Calculated properties

r2SCAN run on MgScGa6 (No. 123) finished: unit cell dimension a = 5.800 Å, c lattice constant = 4.104 Å, crystal density = 5.864 g cm⁻³, mean distance to the closest neighbouring atom = 2.884 Å